compound, symmetry, functional, Δn, refractive index
Cu2BeSiTe4, I-42m, "r2SCAN, of the electrons alone, at long wavelengths", 0.115, 3.273
HgMgTe₂, "R3m, rhombohedral", "HSEsol, of the electrons alone, at long wavelengths", 0.154, 2.788